## PdSiTe4 [C2/m]
r2SCAN+rVV10 results
energy above the convex hull: 34 meV atom⁻¹
cohesive energy per atom: 3.39 eV per atom
total DOS at the Fermi energy: 0.16 per eV per atom
band-structure Sommerfeld coefficient γ_band: 2.22 mJ/(mol K²)
density: 6.82 g/cm³
formation energy E_f calculated with spin–orbit coupling (SOC): -0.180 eV per atom

## YNi2Sn2 [C2/m]
DFT-r2SCAN results
energy above the convex hull: 43 meV atom⁻¹
cohesive energy per atom: 4.46 eV per atom
total DOS at the Fermi energy: 0.64 per eV per atom
band-structure Sommerfeld coefficient γ_band: 7.60 mJ/(mol K²)
density: 7.59 g/cm³
formation energy E_f calculated with spin–orbit coupling (SOC): -0.473 eV per atom

## CuCoMnTe3 [P21/m]
r2SCAN+rVV10 results
energy above the convex hull: 78 meV atom⁻¹
cohesive energy per atom: 3.56 eV per atom
total DOS at the Fermi energy: 0.30 per eV per atom
band-structure Sommerfeld coefficient γ_band: 4.32 mJ/(mol K²)
density: 6.55 g/cm³
formation energy E_f calculated with spin–orbit coupling (SOC): -0.211 eV per atom

## Nb2IrS6 [C2/m]
r2SCAN+rVV10 results
energy above the convex hull: 90 meV atom⁻¹
cohesive energy per atom: 5.32 eV per atom
total DOS at the Fermi energy: 0.25 per eV per atom
band-structure Sommerfeld coefficient γ_band: 5.22 mJ/(mol K²)
density: 5.49 g/cm³
formation energy E_f calculated with spin–orbit coupling (SOC): -0.922 eV per atom

## LaAgSb [P6_3/mmc]
r2SCAN+rVV10 results
energy above the convex hull: 90 meV atom⁻¹
cohesive energy per atom: 4.32 eV per atom
total DOS at the Fermi energy: 0.08 per eV per atom
band-structure Sommerfeld coefficient γ_band: 0.57 mJ/(mol K²)
density: 7.58 g/cm³
formation energy E_f calculated with spin–orbit coupling (SOC): -0.926 eV per atom

## MgRhZn4 [F-43m]
DFT-r2SCAN results
energy above the convex hull: 66 meV atom⁻¹
cohesive energy per atom: 2.45 eV per atom
total DOS at the Fermi energy: 0.35 per eV per atom
band-structure Sommerfeld coefficient γ_band: 4.98 mJ/(mol K²)
density: 7.58 g/cm³

## La3Ir3Ga2 [Cmcm]
DFT-r2SCAN results
energy above the convex hull: 56 meV atom⁻¹
cohesive energy per atom: 5.65 eV per atom
total DOS at the Fermi energy: 0.49 per eV per atom
band-structure Sommerfeld coefficient γ_band: 9.20 mJ/(mol K²)
density: 10.55 g/cm³
formation energy E_f calculated with spin–orbit coupling (SOC): -0.777 eV per atom

## LaMg3Zn2 [C2/m]
DFT-r2SCAN results
energy above the convex hull: 31 meV atom⁻¹
cohesive energy per atom: 2.21 eV per atom
total DOS at the Fermi energy: 0.62 per eV per atom
band-structure Sommerfeld coefficient γ_band: 8.82 mJ/(mol K²)
density: 4.13 g/cm³